First-principles data

[SevenNet-l3i5 (machine-learned potential)] ordered Cd0.8Zn0.2Se0.6S0.2Te0.2 (C2), C2 order with 40% unlike pairs: energy relative to the Imm2 order with 40% unlike pairs = 0.132 meV/atom